DFT results

Within r2SCAN+rVV10, Nb3Te4 (10-10) on top of TmTl (110), fit 2 is found to have an ideal work of separation (W_sep) of 1.35 J/m², a shortest nearest-neighbor distance across the interface of 2.81 Å and a work function difference (Nb3Te4 minus TmTl) of -0.125 eV.
Within r²SCAN, BaNi2Rh (space group #166) is found to have a ΔH_f of -0.1 eV/atom.
Al(C4O4)(OH)·3H2O (space group #2) was studied in r2SCAN+rVV10, where its elastic stiffness constant C45 equals 9.7 GPa, its elastic stiffness constant C46 equals -0.1 GPa and its elastic stiffness constant C56 equals 0.2 GPa.
As measured, ScB2 (P6/mmm) has a formation enthalpy of -307 kJ/mol (AlB2 type, solution calorimetry). AlB2-type ScB2 was studied in HSE, where its ΔH_f equals -0.9 eV/atom.
SrCa2YAu4 (space group R-3m) was studied in r²SCAN, where its reflectance dip wavelength equals 500 nm and its reflectance at the dip minimum equals 26 %.
Within HSE, Si on Y's site next to Si on Y's site in cubic Y2O3 (space group Ia-3) (remark: the host may rearrange around Si_Y–Si_Y(+4)) is found to have an E_b for (Si_Y–Si_Y)^•••• from Si_Y^•• + Si_Y^•• (energy released on pairing) of 0.23 eV.
Within r²SCAN, InTaO4 (space group C2/m) (at 600 K) is found to have a median mean free path of heat-carrying phonons of 16 nm, a median group velocity of heat-carrying phonons of 2.6 km s⁻¹ and a κ-weighted median phonon relaxation time of 4.9 ps.
Within r²SCAN, BaSn2O3 (space group Cmcm) is found to have a highest infrared-active longitudinal optical mode frequency of 679 1/cm.
amorphous SiO2/largely crystalline HfO2 with an oxide layer of Ca was studied in r²SCAN (remark: a learned potential made the glass), where its ΔV_T equals -0.842 V, its additional thickness equals 2.055 Å and its energy difference ΔE per cation relative to the parent oxide crystal equals -0.651 eV.
P 2p3/2 core-level photoemission in VP2O7 (space group #4) was studied in r2SCAN+U, where its binding energy E_B (E_VBM = 0) equals 133.71 eV.
ordered W0.25Mo0.75S2 (space group #187) was studied in GFN1-xTB (tight binding) (remark: doubtful: it relaxed to a cell whose proportions differ from the given one's by over 8%; without LO-TO splitting), where its highest Γ-point phonon frequency equals 444 1/cm.
Within r²SCAN, Ge3(PO4)F3 (space group #146) is found to have an ab-plane hole mass of 2.9 m_0 and a hole effective mass along c of 2.8 m_0.
Ag2MgSnS4 (space group #82) was studied in r2SCAN with spin–orbit coupling (remark: The undoped crystal's own electrons and holes change the coefficient by 10 μV/K or more up to 10¹⁸ per cm³ at 900 K, and the second set's often at heavier doping and lower temperature too. Those values hang on the gap, and on giving electrons and holes the same relaxation time. r2SCAN usually makes a gap too narrow. HSE06 gives these bands a gap of 1.94 eV), where its 900 K thermoelectric power (TEP) without doping equals -563 μV K⁻¹.
CuAgZn2 (space group P4/mmm) was studied in r²SCAN, where its hyperbolic bandwidth equals 0.00 eV and its absorptive part ε_2 of the interband dielectric function averaged from 800 to 2500 nm equals 2.0.
CsUH2Br8 (space group #2) was studied in r2SCAN+rVV10, where its magnitude of C_Q(H) equals 0.123 MHz and its highest-frequency H NQR line equals 0.093 MHz.
Y5MgAu4 (space group #123) was studied in r²SCAN, where its d_NN(Y–Au) equals 3.03 Å and its d_NN(Y–Mg) equals 3.32 Å.
Within HSE, the (010) surface plane of Bi2Te2Se (space group #11) (6.5 Å film) (remark: doubtful: the cell's symmetry or starting geometry may have kept it from a lower structure) is found to have a conduction band minimum below the vacuum level of 4.4 eV.
TiWMoCo5 (space group #38) was studied in PET-OMat-S (machine-learned potential) (remark: without LO-TO splitting), where its highest Γ-point phonon frequency equals 276 1/cm.
CaAu3Sn (space group #129) was studied in r²SCAN, where its plasma energy ħω_p equals 4.39 eV, its root mean square (RMS) electron velocity on the Fermi surface equals 6.34 ×10⁵ m/s, its λ × ρ_0 equals 17.6 ×10⁻¹⁶ Ω m², its smallest principal plasma frequency equals 4.14 eV, its maximum plasma energy ħω_p equals 4.84 eV and its resistivity × MFP along the best axis equals 14.4 ×10⁻¹⁶ Ω m².
Within WC, Tl2PBi (space group #122) (+3% shear strain between [001] and [110]) is found to have a calculated energy band gap of 0.0 eV.
Within rigid-ion Morse (force field), Cu2O (space group Pn-3m) (+1.5% shear strain between [110] and [001]) is found to have a lowest optical phonon frequency at Γ (imaginary shown as negative) of -35.31 1/cm.
Within r²SCAN, Ba2Pd2Ag (space group #71) is found to have a G-modulus of 17.7 GPa, a Young's modulus (Y) of 47.4 GPa, a Poisson's coefficient ν of 0.34, a D_calc of 7.36 g/cc, a bulk modulus (K) of 49.0 GPa and an A^U of 0.50.
Measurements on MnSe (α, Fm-3m) find a formation enthalpy of -174.2 kJ/mol (298.15 K, weighted average of high-temperature measurements, vapour pressure and emf). MnSe (space group #194) was studied in SOGGA (remark: not the ground state), where its ΔH_f equals -0.3 eV/atom.
Within HSE, Ni7O8 (space group #225) is found to have a calculated energy band gap of 2.6 eV.
Within r²SCAN, Zr2AgC (space group #63) is found to have a plasma energy ħω_p of 3.02 eV, a root mean square (RMS) electron velocity on the Fermi surface of 2.92 ×10⁵ m/s, a λ × ρ_0 of 18.2 ×10⁻¹⁶ Ω m², a smallest principal plasma frequency of 2.46 eV, a maximum plasma energy ħω_p of 3.44 eV and a resistivity × MFP along the best axis of 15.5 ×10⁻¹⁶ Ω m².
WNi3Cu2 (space group Cm) was studied in r²SCAN, where its D_calc equals 11.65 g/cc, its cohesive energy equals 4.99 eV/atom and its DOS at E_F equals 0.431 per eV per atom.
ReAlSn (space group #107) was studied in SevenNet-0 (machine-learned potential), where its lowest optical phonon frequency at Γ (imaginary shown as negative) equals 85.73 1/cm.
Hf2ZrB6 (space group #191) was studied in r²SCAN, where its D_calc equals 9.45 g/cc, its energy relative to competing phases equals -1 meV per atom, its cohesive energy equals 7.24 eV/atom and its DOS at E_F equals 0.09 per eV per atom.
BaFe(AsO4)2 (space group #12) was studied in r2SCAN+U, where its atomic volume equals 14 Å³ per atom.
The (10-12) surface plane of BaY2S3 (space group #164) (top layer S, then Y) was studied in r²SCAN, where its specific surface energy equals 0.6 J/m².
Within r2SCAN+rVV10, Y2IrSe5 (space group Pbam) is found to have a D_calc of 7.30 g/cc, an energy relative to competing phases of 103 meV per atom, a cohesive energy of 5.15 eV/atom and a DOS at E_F of 0.29 per eV per atom.
S on O's site next to a vacancy of Zn in wurtzite ZnO (space group P63mc) was studied in r²SCAN (remark: S_O–v_Zn can rearrange into a lower defect), where its (+1/0) defect level above the top of the valence band equals 0.26 eV and its (0/−2) defect level above the top of the valence band equals 0.68 eV.